{"formula": "Al1 Co1", "sg": "P-6m2", "xc": "r2SCAN", "cell volume (2 atoms) [Å³]": 24.20}
{"formula": "BeInAl2SiN5", "sg": "P1", "xc": "HSE06", "unit cell volume [Å³]": 206.6, "number of atoms in the cell": 20}
{"formula": "NaHoGa4", "sg": "P-6m2", "xc": "r2SCAN", "volume of the unit cell [Å³]": 116.5, "number of formula units Z": 1, "volume per atom [Å³]": 19.42}
{"formula": "Ba2ScBiNb2O9", "sg": "Cmmm", "xc": "MACE-MPA-0 (machine-learned potential)", "cell volume V [Å³]": 430.4, "number of formula units Z": 2}
{"formula": "Ca2 O3 Zn1", "sg": "C2/m", "xc": "MACE-MPA-0 (machine-learned potential)", "unit cell volume (24 atoms) [Å³]": 305.6}
{"formula": "Ga2 O3", "sg": "P-4m2", "xc": "PET-OMat-S (machine-learned potential)", "conventional cell volume (Z = 1) [Å³]": 58.80}
{"formula": "wurtzite GaSb", "xc": "SCAN", "unit cell volume [Å³]": 114.4, "number of atoms in the cell": 4, "volume per atom [Å³]": 28.59}
{"formula": "Co4 Ga2 La1 Y2", "sg": "C2/m", "xc": "r2SCAN", "volume of the conventional unit cell (18 atoms) [Å³]": 337.4}
{"formula": "C3 Ge1 Si2 Sn2", "sg": "Fmm2", "xc": "PBE", "cell volume (32 atoms) [Å³]": 501.6}
{"formula": "Bi1 F8 Na5", "sg": "C2/m", "xc": "WC", "cell volume V [Å³]": 452.5, "number of formula units Z": 2}
{"formula": "La2 S1 Te1", "sg": "R-3m", "xc": "r²SCAN+rVV10+SOC", "conventional cell volume (hexagonal axes, 12 atoms) [Å³]": 351.7}
{"formula": "Br1 C4 I1 K2 N4", "sg": "C2/m", "xc": "PBEsol", "volume of the unit cell [Å³]": 593.8, "number of formula units Z": 2}
{"formula": "Hg4 S2 Se1 Te1", "sg": "I-42m", "xc": "MACE-MPA-0 (machine-learned potential)", "unit cell volume [Å³]": 488.6, "number of atoms in the cell": 16}
{"formula": "TiRuOsSi", "sg": "F-43m", "xc": "r2SCAN", "unit cell volume [Å³]": 214.1, "number of formula units Z": 4}
{"formula": "Ag3PtSbTe4", "sg": "Pc", "xc": "r²SCAN+rVV10", "volume of the conventional unit cell [Å³]": 452.7, "number of formula units Z": 2}
{"formula": "Cd1 Hg1 S4 Sn1", "sg": "Imma", "xc": "r²SCAN+rVV10", "unit-cell volume [Å³]": 648.5, "number of formula units Z": 4}
{"formula": "Ni5 S2 Si1", "sg": "I4/mmm", "xc": "r2SCAN", "unit cell volume [Å³]": 216.2, "number of formula units Z": 2}
{"formula": "Cd2 Mg1 Se3", "sg": "C2/m", "xc": "r2SCAN", "cell volume (Z = 4) [Å³]": 533.2, "volume per atom [Å³]": 22.22}
{"formula": "Ti6WO12", "sg": "R-3", "xc": "r²SCAN+D3(BJ)", "conventional cell volume (hexagonal axes) [Å³]": 581.7, "number of formula units Z": 3}
{"formula": "Mo1 O8 Sr1 V2", "sg": "C2/m", "xc": "PBEsol", "unit cell volume [Å³]": 354.4, "number of formula units Z": 2}
{"formula": "Ca1 Hf1 N2", "sg": "P4/nmm", "xc": "r2SCAN", "cell volume V [Å³]": 125.6, "number of atoms in the cell": 8, "volume per atom [Å³]": 15.70}
{"formula": "Cd4Se3S", "sg": "P63mc", "xc": "r2SCAN", "unit cell volume (16 atoms) [Å³]": 447.4}
{"formula": "Ga1 In1 N4 Sc2", "sg": "I-4m2", "xc": "rSCAN", "cell volume (16 atoms) [Å³]": 180.9}
{"formula": "Hf1 Ni4 Sn4 Ti3", "sg": "P-43m", "xc": "PET-OMAD-S (machine-learned potential)", "unit cell volume [Å³]": 207.1, "number of formula units Z": 1}